Simulation summary

formula & space group & functional & result \\
\hline
monoclinic CoFeF$_{6}$ & P2/c & r2SCAN+U fit to orders, Monte Carlo & Néel temperature from energy mapping 392 K \\
WMoBSi & P3m1 & PET-MAD-S 1.6 (machine-learned potential) & enthalpy of formation -0.14 eV/atom \\
YMnIn & P-62m & DFT (r2SCAN) & net magnetization 0.53 μB/atom \\
tetragonal RbF·2H$_{2}$O & I4/mcm & r2SCAN+rVV10 & net magnetization 0.00 μB/atom \\